Simulation summary

Task: estimate the HSE06 result for W2MoGe6 (#21).
Answer: unit cell volume (Z = 2) 268.2 Å³

Q: What does r2SCAN+D3(BJ)-ATM+SOC give for Rb2BaThSe4 (#10)?
A: The unit cell volume (Z = 1) is 282.4 Å³.

Q: What does GAM give for In3GaP3As (Amm2)?
A: The unit cell volume (16 atoms) is 414.8 Å³.

Task: estimate the HSE06 result for lanarkite-type Pb2O(SeO4).
Answer: unit cell volume (Z = 4) 546.6 Å³ and volume per atom 17.08 Å³

Task: estimate the optPBE-vdW result for MoPd4Ag (#47).
Answer: unit cell volume 94.58 Å³ and number of formula units Z 1

Task: estimate the PBEsol result for Hf2Ti3N5 (#166).
Answer: unit cell volume (hexagonal axes) 304.3 Å³ and number of atoms in the cell 30

Task: estimate the MACE-MPA-0 (machine-learned potential) result for MgNiPI (#25).
Answer: unit cell volume 100.4 Å³ and number of atoms in the cell 4

Q: What does LDA give for L12 FePd3?
A: The unit cell volume (Z = 1) is 54.45 Å³ and the volume per atom is 13.61 Å³.

Q: What does PET-OMat-S (machine-learned potential) give for MgZn4S3Te2 (#44)?
A: The unit cell volume is 488.2 Å³ and the number of atoms in the cell is 20.

Q: What does HSE06 give for NaMg2InSe4 (#121)?
A: The unit cell volume is 454.5 Å³, the number of formula units Z is 2 and the volume per atom is 28.41 Å³.

Q: What does BLYP give for Cu3N (#221)?
A: The unit cell volume is 58.96 Å³ and the number of atoms in the cell is 4.

Q: What does r²SCAN give for BiI2Br (Imm2)?
A: The unit cell volume is 346.6 Å³ and the number of atoms in the cell is 8.

Task: estimate the PET-OMat-S (machine-learned potential) result for Fe3PtNi12 (P4/mmm).
Answer: unit cell volume (Z = 1) 180.6 Å³

Q: What does HSE06 give for In4NSbPAs (#8)?
A: The unit cell volume is 403.5 Å³, the number of atoms in the cell is 16 and the volume per atom is 25.22 Å³.

Q: What does PBEsol give for Sr2MgZn (#99)?
A: The unit cell volume is 129.7 Å³ and the number of formula units Z is 1.

Q: What does r²SCAN give for Y3Pt3Ga8 (C2/m)?
A: The unit cell volume is 505.4 Å³ and the number of atoms in the cell is 28.

Q: What does PBE0 give for ilmenite MgSnO3?
A: The unit cell volume (hexagonal axes, 30 atoms) is 337.5 Å³.

Q: What does GFN1-xTB (tight binding) give for ZrW2MoSe3S5 (#6) (remark: doubtful: it relaxed to a cell whose proportions differ from the given one's by over 8%)?
A: The unit cell volume (12 atoms) is 227.0 Å³ and the volume per atom is 18.92 Å³.

Q: What does RPBE give for Sc3CrO6 (#148)?
A: The unit cell volume (hexagonal axes) is 711.6 Å³ and the number of atoms in the cell is 60.

Q: What does PBEsol give for W2GaP (P4mm)?
A: The unit cell volume is 57.75 Å³ and the number of atoms in the cell is 4.

Q: What does r2SCAN+D3(BJ) give for Sn2SiGeS4Se4 (#1)?
A: The unit cell volume is 270.9 Å³, the number of formula units Z is 1 and the volume per atom is 22.57 Å³.

Q: What does r2SCAN+rVV10 give for Mn3Sb2 (#115)?
A: The unit cell volume is 125.9 Å³, the number of formula units Z is 1 and the volume per atom is 25.18 Å³.

Task: estimate the PBE+D3(BJ) result for ZrTiCl8 (#3).
Answer: unit cell volume (10 atoms) 261.9 Å³

Task: estimate the PBEsol result for Sc3GaN4 (Cmmm).
Answer: unit cell volume 173.5 Å³ and number of formula units Z 2